First-principles data

| compound | space group | case | theory | remark | formation energy with Fermi level in mid gap [eV] |
|---|---|---|---|---|---|
| calcite-type CMgO₃ | - | substitutional Li impurity at the Mg site, under the most favorable growth conditions for the defect | r²SCAN with HSE06 band edges | further charges may be stable | -0.40 |
| CuAu-ordered AsGa₂Sb | P4̄m2, no. 115 | substitutional C impurity at the As site, under the most favorable growth conditions for the defect | r²SCAN+rVV10 with HSE06 band edges | - | 1.86 |
| platinum tin sulfide (Pt₂SnS₆) | C2/m, no. 12 | vacant S site, 4i site, fractional coordinates 0.33, 0, 0.9, growth regime where this defect forms most readily | r²SCAN+rVV10 with HSE06 band edges | further charges may be stable | 2.07 |
| LaPdSbO6 | P312 | La vacancy, in equilibrium with the phases into which the crystal would decompose | r²SCAN with HSE06 band edges | - | 5.12 |
| KSnO(PO4) | Pna21 | Sn on K's site, site 4a at 0.13 0.78 0.26, in the growth that favours it most | r²SCAN with HSE06 band edges | further charges may be stable | -0.07 |
| yttrium scandium nitride (Y₂ScN₃) | P3̄m1, no. 164 | substitutional Mg impurity at the Y site, under the most favorable growth conditions for the defect | r²SCAN with HSE06 band edges | - | 1.23 |
| F₇Sb₂ | P2₁/m, no. 11 | substitutional Cl impurity at the F site, Wyckoff position 4f (0.09, 0.01, 0.78), growth conditions most favorable for the defect | r²SCAN+rVV10 with HSE06 band edges | further charges may be stable | 0.93 |
| GeLaSe₄Tl | Pbca, no. 61 | Ge antisite on the La site, under the most favorable growth conditions for the defect | r²SCAN+rVV10 with HSE06 band edges | further charges may be stable | 0.53 |